FeRb3O3 (space group C2/m, no. 12) by r2SCAN+U and HSE06 -> highest polar longitudinal optical phonon frequency 645 1/cm